Simulation summary

[r²SCAN] cubic cesium potassium vanadium bromide Cs2KVBr6 (Fm-3m), AFM stacking of FM (111) layers (remark: doubtful: the average over energy may be far from the value at the Fermi level itself, and can even change the other way): electronic DOS in a window of about ±0.4 eV centered on the Fermi energy = 0.419 states/eV per atom
[r2SCAN+U shifted to the HSE06 gap] triclinic Co3OF5 (P-1): calculated absorption onset relative to the band gap = 0.26 eV, direct optical absorption onset E_onset at 10 μm⁻¹ = 2.73 eV, direct absorption coefficient at 589 nm = 0.00 per μm, ideal solar cell efficiency for a 0.5 μm thick absorber with direct absorption only = 7.7 %
[r2SCAN+rVV10] trigonal magnesium tin arsenide Mg11SnAs8 (P-3m1): E_form = -0.7 eV/atom
[r2SCAN+rVV10] K3NpPu3S8 (R-3m): average Bader volume per K atom = 21.6 Å^3, average Bader volume per Np atom = 19.2 Å^3, average Bader volume per Pu atom = 20.8 Å^3, average Bader volume per S atom = 33.5 Å^3
[HSE06] tetragonal Cr-Au compound CrAu2 (I4/mmm): electronic DOS in a window of about ±0.4 eV centered on the Fermi energy = 0.269 states/eV per atom, maximum spin magnetic moment on a single atom = 3.924 μB
[r2SCAN + SOC] Zr2NiP2 (P63/mmc), holes (remark: The undoped crystal's own electrons and holes change the coefficient by 10 μV/K or more up to 10²¹ per cm³ at 300 K, up to 10²¹ at 600 K and up to 10²¹ at 900 K, and the second set's often at heavier doping and lower temperature too. Those values, of which some even have their sign reversed, hang on the overlap, and on giving electrons and holes the same relaxation time. r2SCAN can close a real gap. HSE06 gives these bands no gap): Seebeck coefficient α for a doping density of 1e+18/cm³ at 900 K = -29 μV/K, Seebeck coefficient α for a doping density of 1e+19/cm³ at 900 K = -29 μV/K, Seebeck coefficient α for a doping density of 1e+20/cm³ at 900 K = -27 μV/K, Seebeck coefficient α for a doping density of 1e+21/cm³ at 900 K = -7 μV/K
[HSE06+BSE] TiO2-B, ε_[001] = +1.5%, uniaxial: lowest direct exciton binding energy = 0.530 eV, lowest bright exciton energy = 4.031 eV, index of refraction at 589 nm (excitons included) = 2.452; vs experiment: unstrained TiO2 (phase not stated): refractive index = 2.7 (at 632 nm, 298 K); unstrained TiO2 (rutile, P42/mnm): exciton binding energy = 4 meV
[r2SCAN+rVV10] orthorhombic RuBrF3 (Cmmm), 99Ru Mössbauer spectrum: δ_IS (Ru, rel. to Ru metal) = -0.32 mm/s, Ru Mössbauer quadrupole coupling constant e²qQ = 0.22 mm/s, principal EFG component V_zz at the Ru site = 2.84 ×10²¹ V/m², (V_xx − V_yy)/V_zz at the Ru site = 0.32
[r²SCAN] Zn4Pb2Se4TeS (Cm): hole eff. mass (directional harmonic avg.) = 1.034 mₑ
[r²SCAN] Ti10CoSnSb4 (I422): DOS(E_F) = 0.73 per eV per atom
[r2SCAN + SOC] orthorhombic chromium cobalt boride CrCoB (Pnma): m_orb(Co) for M ∥ c = 0.016 μB
[r²SCAN] ScZrAl2 (Pmma): real part of the dielectric constant at a wavelength of 633 nm = -0.44, absorptive part ε_2 of the complex permittivity for 633 nm light = 22
[r²SCAN] rhombohedral Ti2CAs (R3m): shear modulus μ = 65.7 GPa, Young's modulus = 175 GPa, transverse contraction ratio = 0.33, theoretical density = 5.72 g/cc, bulk modulus (K) = 173 GPa, universal elastic anisotropy (A_U) = 2.1
[HSE06] tetragonal Ba2GaO3F (P4/nmm): calculated E_g = 3.8 eV
[r2SCAN+SOC] hexagonal hafnium tantalum niobium nitride HfTa2Nb3N6 (P-6m2): electronic DOS in a window of about ±0.4 eV centered on the Fermi energy = 0.213 states/eV per atom
[r2SCAN+rVV10] FrK2Cu3As2 (R-3m): principal EFG component V_zz at the Cu site = -8.79 ×10²¹ V/m², (V_xx − V_yy)/V_zz at the Cu site = 0.01, abs(C_Q) for Cu = 46.8 MHz, max. NQR freq. (Cu) = 23.4 MHz, principal EFG component V_zz at the As site = 0.99 ×10²¹ V/m², (V_xx − V_yy)/V_zz at the As site = 0.00
[r²SCAN] RbAu4In6 (P-6m2): ħω_p (intraband, unscreened) = 5.20 eV, unscreened plasma energy (minimum over polarisation directions) = 4.49 eV, lowest plasmon frequency = 10.16 eV, plasmonic figure of merit −ε′/ε″ at 633 nm = 0.94, α_s (opaque sample) = 23 %, T_lum (film thickness 10 nm) = 24 %
[r2SCAN+rVV10] kotulskite (PdTe) (P63/mmc), (10-10) surface, 10.8 Å film (remark: doubtful: it includes the strain energy of another functional's geometry): γ_surf = 0.7 J/m²
[r²SCAN] monoclinic NiRhBO5 (Cc): nearest-neighbour bond length d(B–O) = 1.44 Å, nearest-neighbour bond length d(Ni–O) = 1.82 Å, nearest-neighbour bond length d(Rh–O) = 1.87 Å
[r²SCAN] cubic Y-Ti-Ir compound YTiIr2 (Fm-3m): real part of the dielectric constant at a wavelength of 633 nm = -4.9, absorptive part ε_2 of the complex permittivity for 633 nm light = 14
[r²SCAN] orthorhombic Mg-In-Ga compound Mg3InGa4 (Pmma): E_form = -0.1 eV/atom
[PET-OMat-S (machine-learned potential)] L12 PdCu3 (Pm-3m), +1.5% uniaxial strain along [110], other dimensions held: E_strain = 2.134 meV per atom, tension-positive uniaxial stress = 3.455 GPa
[r²SCAN] cubic Zr-Fe compound ZrFe (Pm-3m): real part of the dielectric constant at a wavelength of 633 nm = 2.7, absorptive part ε_2 of the complex permittivity for 633 nm light = 25
[r²SCAN] VCo3Ni4 (I4/mmm): average Bader volume per V atom = 9.0 Å^3, average Bader volume per Co atom = 10.9 Å^3, average Bader volume per Ni atom = 11.3 Å^3
[r2SCAN+rVV10 with HSE06 band edges] Ba3V2O8(0001) with a Na2Te(111) overlayer: valence-band offset (film minus the substrate) = 3.24 eV, conduction-band offset (film minus the substrate) = 0.619 eV
[OFR2] W2B (I4/mcm), -1.5% biaxial strain in the (110) plane: electronic DOS in a window of about ±0.2 eV centered on the Fermi energy = 0.556 states/eV per atom, E_strain = 11.45 meV per atom, average of the two in-plane principal stresses (tension taken as positive) = -10.22 GPa
[r²SCAN] BaPd2Pt (R-3m): nearest-neighbour bond length d(Pd–Pt) = 2.68 Å, nearest-neighbour bond length d(Ba–Pd) = 3.22 Å, nearest-neighbour bond length d(Ba–Pt) = 3.26 Å
[r²SCAN] orthorhombic La3NS3 (Pnma): electron effective mass along b = 0.49 mₑ, electron effective mass m_e* along the c direction = 0.74 mₑ, m_e* along a = 0.77 mₑ
[r2SCAN+rVV10] triclinic C16H28Cl2Pt (P-1): electron band mass = 11.00 mₑ
[PET-OMAD-S (machine-learned potential)] orthorhombic cesium rubidium potassium hydride CsRb2KH4 (Cmmm): lowest zone-centre optic mode frequency (negative when imaginary) = 34.52 cm-1
[r²SCAN] tetragonal cesium cadmium chloride Cs3CdCl5 (I4/mcm), neutral vacant Cs site (10-fold site), supercell size: 36 atoms: calculated width of the largest electronic gap close to E_F = 4.695 eV, calculated gap between the highest occupied and lowest unoccupied levels = 0.000 eV
[HSE06] orthorhombic sodium strontium chloride Na2SrCl4 (Cmcm): calculated E_g = 6.5 eV